Calculated properties

an InAs/AlxGa1−xSb (x = 0.25) heterostructure (substrate: InAs(001)) was studied in HSE06 + SOC, where its Ec(Al0.25Ga0.75Sb) - Ec(InAs) equals 1.106 eV, its Ev(InAs) - Ev(Al0.25Ga0.75Sb) equals -0.508 eV, its calculated energy gap of InAs equals 0.300 eV and its calculated energy gap of Al0.25Ga0.75Sb equals 0.898 eV.
Within PET-OMat-S (machine-learned potential), MgHfP2 (R-3m) is found to have a volume per atom of 18.9 Å³ per atom.
Within r²SCAN+rVV10, a configurationally random alloy of SexFe1−xO2 (x = 0.75) (P4_2/mbc) (remark: The cell didn't keep the structure that is given, since its atoms moved up to 1.6 Å from their sites, the atoms of one kind of site moved 0.96 Å together and it was strained by 8%, so its values are those of a distorted form) is found to have a mixing enthalpy ΔH_mix of 106.5 meV per atom, a solid-solution interaction parameter W of 1.703 eV per shared site, a D_calc of 4.07 g/cm^3 and an excess volume relative to Vegard's law of 7.6 %.
Within HISS, In3Al2N3As2 (R3m) is found to have a volume per atom of 17.6 Å³ per atom.
chalcopyrite silver gallium selenide was studied in r²SCAN+D4, where its bulk elastic modulus equals 60 GPa. As measured, it has a bulk modulus of 65 GPa (chalcopyrite).
pyrochlore O7Sn2Ta2 was studied in DFT-r2SCAN, where its B/G equals 1.80, its longitudinal speed of sound equals 6.06 km/s, its transverse sound velocity equals 3.43 km/s, its Debye velocity equals 3.81 km/s, its Debye temperature equals 475 K and its minimum lattice contribution to the thermal conductivity equals 1.3 W/(m·K).
tetragonal potassium hexafluoroaluminate (K3AlF6) (I4/m) (at the lattice parameters of Rb3AlF6) was studied in G0W0+BSE, where its Eb (lowest direct exciton) equals 1.862 eV, its energy of the first bright exciton equals 9.238 eV and its BSE refractive index at 589 nm equals 1.353. Measurements on unstrained K3AlF6 (I41/a) find a refractive index of 1.377 (at 589 nm).
orthorhombic Co3P4Y2 (Cmce) (j: 0.4, double counting: fixed, bands: r2scan, kelvin: 600) was studied in r²SCAN+DMFT at 600 K with J = 0.4 eV and a fixed double counting, paramagnetic, where its DMFT-calculated electronic gap of the paramagnet equals 0.0 eV, its DMFT mass enhancement equals 1.49, its γ_DMFT per f.u. equals 18.9 mJ/(mol K²), its largest persistent on-site moment along one axis in the paramagnetic DMFT solution equals 0.37 μ_B and its largest unscreened (instantaneous) local moment along one axis within DMFT equals 1.31 μ_B.
rhombohedral AgCo3NbNi (R3m) (biaxially strained by +1.5% in the (0001) plane, cell otherwise fixed) was studied in DFT-PBEsol, where its density of states N(E) averaged over approximately EF ± 0.2 eV equals 1.105 states/eV per atom, its spin polarization P close to the Fermi level equals -46.35 %, its largest atomic spin magnetic moment equals 0.955 μ_B, its energy relative to the unstrained structure equals 8.958 meV per atom and its ⟨σ∥⟩ (tension positive) equals 7.395 GPa.
A neutral Nb vacancy in ZrNb3Ga2C2 (P3m1) (site 1b at 1/3 2/3 0.5, Nb-rich) was studied in DFT-r2SCAN, where its defect formation energy equals 3.53 eV.
Within r²SCAN+U, triclinic CdF6FeLi2 (P1) is found to have a ΔE to VB top of opposite spin of 1.84 eV.
tetragonal CrMnO6Sn (P4_2nm) (at T = 300 K) was studied in r²SCAN+U, where its κph equals 17 W/(m·K), its κL (isotopically pure) equals 18 W/(m·K), its κL at 100 nm grain size equals 10 W/(m·K), its lattice thermal diffusivity αL equals 5.9 mm²/s, its isochoric heat capacity per unit volume equals 2.91 MJ/(m³ K) and its heat-capacity-weighted phonon–phonon linewidth in per cent of frequency equals 1.1.
Within PBEsol+DMFT, tetragonal NNiSSc (P4/mmm) is found to have a largest long-lived d-shell local moment in the paramagnetic state of 0.173 μ_B, a largest unscreened (instantaneous) d-shell local moment of 1.050 μ_B and a m*/m_band of 1.441.
Within r²SCAN with HSE06 band edges, O vacancy in GaAl7O12 (R-3) (site 18f at 0.0 0.16 0.25) (remark: further charges may be stable) is found to have a (+2/+1) thermodynamic transition level above the valence band edge of 3.44 eV, a (+2/+1) thermodynamic transition level below the conduction band edge of 3.96 eV, a (+1/0) thermodynamic transition level above the valence band edge of 4.00 eV, a donor ionization energy (+1/0) of 3.40 eV, an acceptor ionization energy (0/-1) of 7.19 eV and a (0/-1) thermodynamic transition level below the conduction band edge of 0.21 eV.
cubic Co6SbSc12 (Im-3) was studied in DFT-r2SCAN, where its volume per atom equals 19.1 Å³ per atom.
Within r²SCAN+rVV10, P63/mmc Ti2AlN(0001) on P-3m1 CaMg2N2(0001) (remark: this method failed a lab check: work of separation) is found to have an ideal work of separation of 2.32 J/m^2.
Within r²SCAN+rVV10 with HSE06 band edges, antisite Cl on the Te sublattice (Cl_Te) in orthorhombic ClGaTe (Pnnm) (at the chemical potential limit most favorable to the defect) is found to have a formation energy for EF in the middle of the band gap of 1.42 eV.
Within DFT-r2SCAN, orthorhombic Li4N3Ta (Ibca) (at T = 300 K) is found to have a frequency at which the normalised accumulated lattice thermal conductivity for 100 nm crystallites reaches 50% of 77 1/cm and a frequency at which the normalised accumulated lattice thermal conductivity for 100 nm crystallites reaches 90% of 323 1/cm.
Within r²SCAN+rVV10 with HSE06 band edges, a Te monovacancy (V_Te) in wurtzite magnesium telluride (at the chemical potential limit most favorable to the defect) (remark: further charges may be stable) is found to have a ΔEf(q = +2) with the Fermi energy at the VBM of -1.39 eV, a ΔEf(q = +1) with the Fermi energy at the VBM of 0.39 eV, a ΔEf(q = 0) with the Fermi energy at the VBM of 1.98 eV, a ΔEf(q = -1) with the Fermi energy at the VBM of 4.81 eV, a ΔEf(q = -2) with the Fermi energy at the VBM of 8.23 eV and a ΔEf(q = -3) with the Fermi energy at the VBM of 12.30 eV.
O vacancy in Ba2Y(CO3)2F3 (Pbcn) (site 8d at 0.2 0.12 0.86) was studied in r²SCAN with HSE06 band edges (remark: further charges may be stable), where its zero-phonon transition energy for electron capture by the q = +1 defect equals 4.41 eV, its lattice relaxation energy for electron capture by the +1 charge state equals 1.91 eV, its mean energy of the phonons coupled to electron capture by a center of charge +1 equals 101 meV, its classical electron capture barrier ΔEb (initial charge +1) equals 0.82 eV, its luminescence band maximum for radiative capture of an electron by the defect with charge +1 equals 2.51 eV and its spectral width of the emission at T = 300 K (e⁻ capture, initial q = +1) equals 1.06 eV.
Fe3Al3Sn2 (P-1) was studied in DFT-r2SCAN, where its D_calc equals 6.48 g/cm^3, its E_compound − E_competing phases equals 244 meV per atom, its E_coh equals 3.85 eV/atom and its total DOS at the Fermi energy equals 0.34 per eV per atom.
A H–S defect pair (H_i–S_P) in zinc-blende indium phosphide was studied in DFT-HSE06, where its association energy (S_P^+1 + H_i^+1 -> (S_P-H_i)^+2, positive = bound) equals -0.41 eV and its association energy (S_P^+1 + H_i^-1 -> (S_P-H_i)^0, positive = bound) equals 0.58 eV.
Within DFT-r2SCAN, tetragonal AlBa2Ga3Mg4 (P-4m2) is found to have an Al 3p orbital occupancy per atom of 2.8 and an EF-referenced center of mass of the occupied Al 3p partial DOS of -1.68 eV.
Within PET-OMAD-S (machine-learned potential), a Pt atom occupying a Rh lattice site (Pt_Rh) in triclinic Ag2RhSr5 (P-1) (1 out of 4) is found to have a substitutional energy of -1.43 eV.